{"compound": "Cd4 S1 Se3", "space_group": "Pmmm, no. 47", "system": "on the lattice of Sn4SSe3", "method": "optB86b-vdW", "density of states within about 0.2 eV of the Fermi level [states/eV per atom]": 0.361}
{"compound": "Ge4 Mo2 Si2 W1", "space_group": "Fmm2, no. 42", "method": "PBEsol", "density of states within about 0.2 eV of the Fermi level [states/eV per atom]": 0.169, "shear modulus (Hill average) [GPa]": 163.5, "Young's modulus (Hill average) [GPa]": 383.9, "Poisson's ratio (Hill average)": 0.174, "longitudinal speed of sound in a polycrystal [km/s]": 6.677, "transverse speed of sound in a polycrystal [km/s]": 4.195}
{"compound": "B1 Ga2 In1 Sb4", "space_group": "R3m, no. 160", "system": "at 2 GPa", "method": "r2SCAN", "density of states within about 0.2 eV of the Fermi level [states/eV per atom]": 0.059}
{"compound": "In2 K1 O2 Tl1", "space_group": "Cm, no. 8", "system": "at 8 GPa", "method": "MGGAC", "density of states within about 0.2 eV of the Fermi level [states/eV per atom]": 0.110}
{"compound": "Ag1 Au1 Ni1 Sn1", "space_group": "P3m1, no. 156", "method": "LDA", "remark": "doubtful: it relaxed to a cell whose proportions differ from the given one's by over 8%", "density of states within about 0.2 eV of the Fermi level [states/eV per atom]": 0.426, "mean Fermi velocity [10⁵ m/s]": 5.759}
{"compound": "Pd5 Re1 Si1", "space_group": "P4/mmm, no. 123", "method": "r2SCAN", "density of states within about 0.2 eV of the Fermi level [states/eV per atom]": 0.537, "spin polarisation near the Fermi level [%]": 63.81, "largest spin moment on one atom [μB]": 2.452}
{"compound": "Ca1 N1 Rh1", "space_group": "P4/mmm, no. 123", "method": "r2SCAN", "density of states within about 0.2 eV of the Fermi level [states/eV per atom]": 0.396, "mean Fermi velocity [10⁵ m/s]": 6.919}
{"compound": "TiRu3Al5", "space_group": "Imm2", "system": "at 10 GPa", "method": "TASK", "density of states within about 0.2 eV of the Fermi level [states/eV per atom]": 0.352}